Simulation summary

crystal  symmetry  system  theory  remark  heat of formation [eV per atom]  experimental value
MgTi3Co4  R-3m  -  LDA  doubtful: it includes the strain energy of another functional's geometry  -0.35  -
tetragonal Sc4BAs2  I4/mmm  -  SCAN+rVV10  -  -0.92  -
trigonal ThC  P3m1  -  r²SCAN  -  -0.38  ThC (cubic, Fm-3m): formation enthalpy -125.5 kJ/mol (298 K)
monoclinic BiSb2  C2/m  -  r2SCAN+rVV10  -  0.05  -
tetragonal Ag6AuIn  P4/mmm  -  r²SCAN  -  -0.05  -
tetragonal Li2PaUN4  I-4m2  -  r²SCAN  -  -1.52  -
rhombohedral Fe4GeAs3  R3  spin polarisation off  r²SCAN  -  0.30  -
tetragonal VCrPd14  P4/mmm  -  r²SCAN  -  -0.13  -
Co4AgPd  P4/mmm  -  PBEsol  -  0.17  -
monoclinic VSnS4  C2/m  -  rVV10  -  -0.66  -
AuTaO4  C2/c  -  r2SCAN+rVV10  -  -1.83  -
Li3PaBr8  R-3m  -  r2SCAN+rVV10  -  -1.61  -
Dy2Si2O7  P-1  -  r²SCAN  -  -3.52  -
orthorhombic RhAgCu2  Pmm2  -  r2SCAN+rVV10  doubtful: it includes the strain energy of another functional's geometry  0.15  -
orthorhombic In2Al2GaN4As  Imm2  -  HSE06  doubtful: it includes the strain energy of another functional's geometry  -0.44  -
tetragonal ordered ZnS0.75Se0.25  I4/mmm  -  PET-MAD-S 1.6 (machine-learned potential)  -  -0.66  -
WZ AlAs  -  -  PBEsol  -  -0.43  AlAs (F-43m): formation enthalpy -116.32 kJ/mol, or -0.60279 eV/atom (298.15 K)
Fe0.75Cr0.25  Im-3m  random alloy  r²SCAN  One of its two starts of the spins gave no result, and may have been far lower, so its energies are only upper limits  0.11  -
cubic Zr2Rh6B  Fm-3m  -  r²SCAN  -  -0.88  -
trigonal SrCaMg2Si2  P-3m1  -  r²SCAN  -  -0.42  -
tetragonal BaYIn2  P4/mmm  -  PET-OMAD-S (machine-learned potential)  -  -0.48  -
orthorhombic Sc2NiAl  Pmm2  -  PET-OMat-S (machine-learned potential)  -  -0.43  -
tetragonal Cu2MgGeSe4  I-4  -  HSE06  -  -0.63  -
tetragonal Cu2AuIn  P4/mmm  -  rev-vdW-DF2  -  -0.04  -